DFT results

TaV2N (C2/m); r2SCAN+rVV10; heat of formation: -0.88 eV/atom
GaClF2 (P-1); HSE06+D3; computed energy gap: 4.63 eV
V6IrAl (Pm-3); r2SCAN; CIE L*: 83; a*: -1; CIE b*: 1; colour coordinate C* (CIELAB): 1
ScPd6Al (P4/mmm); r2SCAN; bulk modulus B: 170 GPa
La4RhPt3 (Pmm2); r2SCAN; stiffness coefficient c11: 120 GPa; stiffness coefficient c12: 78.1 GPa; stiffness coefficient c13: 63.3 GPa; stiffness coefficient c22: 110 GPa; stiffness coefficient c23: 85.3 GPa; stiffness coefficient c33: 108 GPa
YMgIr4 (F-43m); r2SCAN; Y 4d orbital occupancy per atom: 2.3; barycentre of the filled part of the Y 4d band referenced to the Fermi energy: -3.02 eV; Ir 5d orbital occupancy per atom: 8.0; barycentre of the filled part of the Ir 5d band referenced to the Fermi energy: -3.07 eV
RbK3F4 (Cmmm); r2SCAN; Rb 4p orbital occupancy per atom: 6.0; mean energy of the filled rubidium 4p states measured from the valence band edge: -7.16 eV; K 3p orbital occupancy per atom: 6.0; mean energy of the filled potassium 3p states measured from the valence band edge: -9.82 eV; F 2p orbital occupancy per atom: 5.8; mean energy of the filled fluorine 2p states measured from the valence band edge: -0.31 eV
Ti4AlC2Se (P-6m2); r2SCAN; Ti 3d orbital occupancy per atom: 2.8; barycentre of the filled part of the Ti 3d band referenced to the Fermi energy: -2.56 eV; Al 3p orbital occupancy per atom: 2.3; barycentre of the filled part of the Al 3p band referenced to the Fermi energy: -2.35 eV; C 2p orbital occupancy per atom: 3.4; barycentre of the filled part of the C 2p band referenced to the Fermi energy: -3.49 eV